Simulation summary

crystal & symmetry & case & theory & result \\
\hline
Al$_2$MnTl$_3$Te$_6$ & C2/m & - & r2SCAN+rVV10 & E_above_hull 81 meV atom⁻¹; cohesive energy E$_c$ 3.18 eV per atom; density of states at the Fermi energy 0.30 per eV per atom; bare Sommerfeld coefficient 8.5 mJ/(mol K²); crystal density 7.16 g/cm³; E$_{form}$ (SOC) -0.403 eV per atom \\
CoVSrP$_2$ & I$\bar{4}$m2 & - & DFT (r2SCAN) & E_above_hull 91 meV atom⁻¹; cohesive energy E$_c$ 4.50 eV per atom; density of states at the Fermi energy 0.66 per eV per atom; bare Sommerfeld coefficient 7.75 mJ/(mol K²); crystal density 4.83 g/cm³ \\
InCo$_2$Sc$_6$ & Immm & - & DFT (r2SCAN) & E_above_hull 18 meV atom⁻¹; cohesive energy E$_c$ 4.28 eV per atom; density of states at the Fermi energy 0.75 per eV per atom; bare Sommerfeld coefficient 15.84 mJ/(mol K²); crystal density 4.56 g/cm³ \\
CuPdSc & Cmcm & - & DFT (r2SCAN) & E_above_hull 43 meV atom⁻¹; cohesive energy E$_c$ 4.59 eV per atom; density of states at the Fermi energy 0.64 per eV per atom; bare Sommerfeld coefficient 4.53 mJ/(mol K²); crystal density 7.30 g/cm³ \\
Hf6IrTe2 & P-62m & - & DFT (r2SCAN) & E_above_hull 41 meV atom⁻¹; cohesive energy E$_c$ 6.15 eV per atom; density of states at the Fermi energy 0.51 per eV per atom; bare Sommerfeld coefficient 10.89 mJ/(mol K²); crystal density 13.35 g/cm³; E$_{form}$ (SOC) -0.617 eV per atom \\
FeZr$_2$Si$_2$ & C2/m & (010) slab, 3.9 Å film & PBEsol+DMFT & electronic heat capacity coefficient 12.540 mJ/(mol K²) \\
Co$_2$Cr & Cmcm & (001) slab, 9.8 Å film & PBEsol+DMFT & electronic heat capacity coefficient 27.459 mJ/(mol K²) \\
Mo$_4$Ta$_3$ & R3m & - & PBEsol+DMFT & electronic heat capacity coefficient 8.365 mJ/(mol K²) \\